Computed values

crystal	symmetry	case	method	ion-clamped dielectric constant (Eg increased to the HSE06 value)	static relative permittivity εr with the bandgap opened to match HSE06
CuMg2AlSe4	I-4	carriers: holes	PBEsol, with the gap widened to HSE06's	5.1	7.4